formula & space group & method & result \\
\hline
LaNbO & P4/nmm, #129 & DFT-r2SCAN & volume of the unit cell (Z = 26) 1364 Å³ \\
CeTe & Fm-3m & DFT-PBEsol & unit-cell volume (Z = 4) 242.1 Å³ \\
PrLuO₃ perovskite & - & r2SCAN+rVV10 & volume of the unit cell (Z = 4) 285.8 Å³ \\
EuCuSeF & P4/nmm, #129 & DFT-r2SCAN & unit cell volume (8 atoms) 141.7 Å³ \\
Ru4Al5Ge & Cmmm & DFT-PBEsol & volume of the unit cell 270.2 Å³; number of formula units Z 2 \\
ordered Ta₀.₅Nb₀.₅C & P4/mmm, #123 & revTPSS & unit-cell volume 44.37 Å³; number of atoms in the cell 4 \\
In₃TiSn₂N₂ & P3m1, #156 & vdW-DF3-opt2 & unit cell volume 158.4 Å³; number of formula units Z 1 \\
Na₂ZnO₂ & I4/mmm, #139 & SevenNet-0 (machine-learned potential) & unit-cell volume (Z = 2) 148.4 Å³ \\